DFT results

[r2SCAN meta-GGA] orthorhombic LaIr₅ (No. 74): unit-cell volume (Z = 4) = 427.2 Å³